tetragonal B₂CS (I4̄2d, #122) / DFT (r2SCAN) / largest linear electro-optic coefficient: 0.22 pm/V / (n³r)_max: 4.61 pm/V / highest n³r normalized by the relative permittivity in the field direction: 0.56 pm/V
triclinic AgAlBr₂Cl₂ (P1, #1) / hybrid DFT (HSE06) / computed band gap: 4.7 eV